First-principles data

rhombohedral Ta4WC5 (R-3m)
functional: GGA-PBEsol
unit cell volume (hexagonal axes): 324.6 Å³
number of atoms in the cell: 30
volume per atom: 10.82 Å³

Ca2FeO4 (Cmce)
functional: r²SCAN+U
unit cell volume: 334.0 Å³
number of atoms in the cell: 28
volume per atom: 11.93 Å³

tetragonal Th3ON2Te2 (P-4m2)
functional: r²SCAN+rVV10
unit cell volume (16 atoms): 353.8 Å³

orthorhombic Hf2ZrTiWN5 (Imm2)
functional: DFT-LDA
unit cell volume: 211.7 Å³
number of atoms in the cell: 20

orthorhombic ZnBeGe2N4 (Pmn2_1)
functional: HSE
unit cell volume: 162.6 Å³
number of atoms in the cell: 16

monoclinic Ba5SrS6 (C2/m)
functional: SevenNet-0 (machine-learned potential)
unit cell volume: 781.7 Å³
number of formula units Z: 2
volume per atom: 32.57 Å³

TiWCN (R3m)
functional: MACE-MPA-0 (machine-learned potential)
unit cell volume (hexagonal axes, Z = 3): 119.5 Å³

orthorhombic Er3GaS6 (Cmc2_1)
functional: r²SCAN+rVV10
unit cell volume (Z = 4): 876.8 Å³

cubic AgCu2Sn (F-43m)
functional: PET-OMat-S (machine-learned potential)
unit cell volume (16 atoms): 261.9 Å³

Zr2InC MAX phase (P63/mmc)
functional: MS2
unit cell volume (8 atoms): 145.3 Å³
volume per atom: 18.16 Å³

tetragonal Cu2ZnPbS4 (I-4)
functional: PET-OMAD-S (machine-learned potential)
unit cell volume: 322.4 Å³
number of formula units Z: 2

tetragonal TaTi6Nb5Al12 (I4mm)
functional: PET-OMAD-S (machine-learned potential)
unit cell volume: 772.9 Å³
number of formula units Z: 2
volume per atom: 16.10 Å³

orthorhombic SrScAl2 (Amm2)
functional: DFT-LDA
unit cell volume (8 atoms): 189.5 Å³

antiperovskite Ti3InN
functional: GGA-PBEsol
unit cell volume (Z = 1): 71.50 Å³

Ga2Al4Sb5P (P3m1)
functional: GGA-PBEsol
unit cell volume: 330.0 Å³
number of atoms in the cell: 12

orthorhombic Cd6S5Se (C222)
functional: GGA-PBEsol
unit cell volume (Z = 2): 605.8 Å³

triclinic Na3FeO3 (P-1)
functional: r²SCAN
unit cell volume: 192.6 Å³
number of formula units Z: 2

tetragonal LaSc2Cu (P4mm)
functional: SevenNet-l3i5 (machine-learned potential)
unit cell volume: 97.80 Å³
number of atoms in the cell: 4

NaLiSe2 (P63/mmc)
functional: GGA-PBEsol
unit cell volume: 172.3 Å³
number of formula units Z: 2
volume per atom: 21.53 Å³

tetragonal Y2Co5P2 (P4/mmm)
functional: r²SCAN
remark: doubtful
unit cell volume (Z = 1): 125.4 Å³

ZrCuSn2 (P4/nmm)
functional: r²SCAN
unit cell volume (8 atoms): 160.6 Å³

tetragonal MgZrAu (P4/nmm)
functional: PET-OMat-S (machine-learned potential)
unit cell volume (Z = 2): 123.4 Å³

orthorhombic Mn3BN (Cmcm)
functional: r²SCAN
unit cell volume: 195.8 Å³
number of atoms in the cell: 20

cubic KBaHgSb (F-43m)
functional: PET-OMat-S (machine-learned potential)
unit cell volume: 591.4 Å³
number of formula units Z: 4

HfNb2C3 (P-3m1)
functional: r²SCAN
unit cell volume: 69.78 Å³
number of atoms in the cell: 6

orthorhombic BiGaO3 (Cmc2_1)
functional: r²SCAN+rVV10
unit cell volume (20 atoms): 256.4 Å³

hexagonal copper aluminum disulfide (P6_3/mmc)
functional: DFT-LDA
unit cell volume: 142.1 Å³
number of atoms in the cell: 8

tetragonal Sn3Si (P-4m2)
functional: GFN1-xTB (tight binding)
unit cell volume (4 atoms): 122.6 Å³

trigonal AuAsTe2 (P3m1)
functional: GGA-PBEsol
unit cell volume: 122.2 Å³
number of formula units Z: 1

trigonal Hg3SeTe2 (P3m1)
functional: Stillinger-Weber (force field)
unit cell volume (6 atoms): 190.6 Å³
volume per atom: 31.77 Å³

orthorhombic indium(II) chloride (Pnna)
functional: r²SCAN+rVV10
unit cell volume (24 atoms): 723.1 Å³

orthorhombic HgZnS2 (Pna2_1)
functional: HSE
unit cell volume: 363.6 Å³
number of formula units Z: 4